Formula, Symmetry, Functional, Remark, Result
Ce2NpO6, P-3m1, r2SCAN+U, -, hull distance 0.0 meV per atom; ρ_calc 8.44 g cm⁻³
PdFr2F5, #123, r²SCAN, -, hull distance 0.0 meV per atom; ρ_calc 5.75 g cm⁻³
BaHgSe2O8, #148, r²SCAN, -, hull distance 27 meV per atom; cohesive energy (E_coh) 3.73 eV/atom; ρ_calc 5.77 g cm⁻³; spin-orbit-corrected formation energy per atom -1.203 eV/atom
CsKNa2Te2, P4mm, r2SCAN+rVV10, -, hull distance 22 meV per atom; cohesive energy (E_coh) 2.70 eV/atom; ρ_calc 3.51 g cm⁻³; spin-orbit-corrected formation energy per atom -1.197 eV/atom
PbHgIn2I4, C2/m, r2SCAN+rVV10, -, hull distance 26 meV per atom; cohesive energy (E_coh) 2.38 eV/atom; ρ_calc 6.38 g cm⁻³; spin-orbit-corrected formation energy per atom -0.463 eV/atom
SrMn3O(PO4)3, P21/m, r2SCAN+U, -, hull distance 5 meV per atom; ρ_calc 3.83 g cm⁻³
Pb2KCsCl6, #146, r2SCAN+rVV10, -, hull distance 42 meV per atom; cohesive energy (E_coh) 3.36 eV/atom; ρ_calc 3.94 g cm⁻³; spin-orbit-corrected formation energy per atom -1.722 eV/atom
Gd5O10Se2Cl3, #12, r²SCAN, -, hull distance 0.0 meV per atom; cohesive energy (E_coh) 5.65 eV/atom; ρ_calc 6.00 g cm⁻³
AgSrBrCl2, #11, r2SCAN+rVV10, -, hull distance 119 meV per atom; cohesive energy (E_coh) 3.66 eV/atom; ρ_calc 3.91 g cm⁻³
K3AsO3S, #161, r²SCAN, -, hull distance 0.0 meV per atom; cohesive energy (E_coh) 3.80 eV/atom; ρ_calc 2.63 g cm⁻³
U2H2Br3Cl, #156, r2SCAN+rVV10, -, hull distance 4 meV per atom; cohesive energy (E_coh) 4.26 eV/atom; ρ_calc 6.71 g cm⁻³; spin-orbit-corrected formation energy per atom -1.419 eV/atom
LaNdN2, R-3m, r²SCAN, 4f levels left out, hull distance 10 meV per atom; ρ_calc 7.22 g cm⁻³
IrPbRbCl6, #163, r2SCAN+rVV10, -, hull distance 75 meV per atom; cohesive energy (E_coh) 3.44 eV/atom; ρ_calc 4.21 g cm⁻³; spin-orbit-corrected formation energy per atom -1.261 eV/atom
Li4RuSiO6, C2, r²SCAN, -, hull distance 55 meV per atom; cohesive energy (E_coh) 5.03 eV/atom; ρ_calc 4.17 g cm⁻³
Bi2Ba3O8, #166, r²SCAN, -, hull distance 99 meV per atom; cohesive energy (E_coh) 4.49 eV/atom; ρ_calc 6.59 g cm⁻³; spin-orbit-corrected formation energy per atom -1.859 eV/atom
NpZnO4, #65, r²SCAN, -, hull distance 0.0 meV per atom; cohesive energy (E_coh) 5.40 eV/atom; ρ_calc 8.24 g cm⁻³; spin-orbit-corrected formation energy per atom -2.574 eV/atom